Crystal	Symmetry	Theory	Remark	r²SCAN co-adsorption energy of adjacent CO2 fragments [eV]
Fe3InSn2(0001)	#191	r²SCAN	on the Fe3In side of (0001), next to Fe	-1.54